Computed values

- In₃AlP₃As [Amm2]: PET-OMAD-S (machine-learned potential) cell volume V 789.2 Å³, number of formula units Z 4, volume per atom 24.66 Å³
- Cs₂Hg₆S₇ [P4₂nm]: HSEsol volume of the unit cell (Z = 2) 806.7 Å³
- rock-salt VO [Fm-3m]: DFT-LDA (remark: not the ground state; doubtful) cell volume 68.50 Å³, number of atoms in the cell 8
- Na₄CuNi₂MnF₁₂ [Cc]: r2SCAN meta-GGA cell volume (80 atoms) 953.6 Å³
- CSi3 [P3m1]: TPSS cell volume V 58.77 Å³, number of formula units Z 1, volume per atom 14.69 Å³
- Au₂GeSe₃ [Cc]: PET-OMAD-S (machine-learned potential) volume of the unit cell (Z = 4) 568.7 Å³, volume per atom 23.70 Å³
- FeRhF₆ [R3̄]: HSE06 hybrid DFT volume of the unit cell (hexagonal axes, Z = 3) 306.5 Å³, volume per atom 12.77 Å³
- Ag₂HgSiO₄ [Pc]: DFT (PBEsol) unit cell volume (Z = 2) 224.1 Å³
- V₃Hg [Pm3̄n]: DFT (PBEsol) conventional cell volume 116.0 Å³, number of formula units Z 2
- Ga₂Al₂NP₃ [Cm]: r2SCAN meta-GGA cell volume (Z = 2) 279.9 Å³
- ZnSiO₃ [R3c]: r2SCAN meta-GGA unit cell volume (hexagonal axes, Z = 6) 251.2 Å³, volume per atom 8.372 Å³
- LiGeBiSe3 [P3m1]: DFT (PBEsol) cell volume V (Z = 1) 137.9 Å³